At the r2SCAN level, LiSmGe in P-62m, hexagonal shows an electronic DOS at the Fermi energy of 0.030 per eV per atom.

According to r2SCAN, Pd2ZrGa in Fm-3m, cubic has an electronic DOS at the Fermi energy of 0.65 per eV per atom.

At the r2SCAN level, La2Mg4IrAg in Amm2 shows an electronic DOS at the Fermi energy of 0.50 per eV per atom.

At the r2SCAN level, Y2TiNi3Ge4 in P-4m2, tetragonal shows an electronic DOS at the Fermi energy of 0.43 per eV per atom.

At the r2SCAN level, YNi2Zn10 in Fmmm, orthorhombic shows an electronic DOS at the Fermi energy of 0.39 per eV per atom.

According to r2SCAN, NbVNi2 in P4/mmm has an electronic DOS at the Fermi energy of 0.93 per eV per atom.

At the r2SCAN level, La2RuAg in Amm2, orthorhombic shows an electronic DOS at the Fermi energy of 0.49 per eV per atom.

According to r2SCAN, Pd6Sn2S in P-62m, hexagonal has an electronic DOS at the Fermi energy of 0.30 per eV per atom.

According to r2SCAN, Pu2Zn17 in R-3m has an electronic DOS at the Fermi energy of 0.39 per eV per atom.

At the r2SCAN level, LiPt3B in P-62m, hexagonal shows an electronic DOS at the Fermi energy of 0.32 per eV per atom.

According to r2SCAN, SrPdO(PO4) in C2/c, monoclinic has an electronic DOS at the Fermi energy of 0.30 per eV per atom.

At the r2SCAN level, Y6Ru5Pd in Immm, orthorhombic shows an electronic DOS at the Fermi energy of 0.53 per eV per atom.

According to r2SCAN, Sc6AgIn5 in P2/m has an electronic DOS at the Fermi energy of 0.63 per eV per atom.

According to r2SCAN, YMn6Sn4Ge2 in P6/mmm, hexagonal has an electronic DOS at the Fermi energy of 0.52 per eV per atom.

At the r2SCAN level, YSc2Mg6 in P6/mmm, hexagonal shows an electronic DOS at the Fermi energy of 0.76 per eV per atom.

According to r2SCAN, YNiPdSi2 in I-4m2, tetragonal has an electronic DOS at the Fermi energy of 0.55 per eV per atom.

According to r2SCAN, Pd6PtAg in P4/mmm, tetragonal has an electronic DOS at the Fermi energy of 1.08 per eV per atom.

According to r2SCAN, PdAgAu6 in P4/mmm has an electronic DOS at the Fermi energy of 0.27 per eV per atom.

According to r2SCAN, Np2Tc3Ge4 in P2_1/c, monoclinic has an electronic DOS at the Fermi energy of 0.57 per eV per atom.

According to r2SCAN, Ti2Ni2PtCuAl2 in P-4m2, tetragonal has an electronic DOS at the Fermi energy of 0.57 per eV per atom.

At the r2SCAN level, BaIrZn3 in Pm-3m shows an electronic DOS at the Fermi energy of 0.50 per eV per atom.

At the r2SCAN level, Mg4NiIn in Immm, orthorhombic shows an electronic DOS at the Fermi energy of 0.29 per eV per atom.

According to r2SCAN, Ru4Rh4Pt in I4/mmm has an electronic DOS at the Fermi energy of 0.93 per eV per atom.

At the r2SCAN level, Ti4MnN2 in Cmcm, orthorhombic shows an electronic DOS at the Fermi energy of 0.35 per eV per atom.